Simulation summary

* AGGS (AgGaGeS4) [P1, no. 1]: derived from AMSET without the carriers' screening of phonons (r²SCAN's bands fitted to HSE06's, with spin-orbit coupling), and from the phonons' Boltzmann equation (r²SCAN) peak p-type ZT at 600 K with the lattice thermal conductivity scaled from 300 K 0.155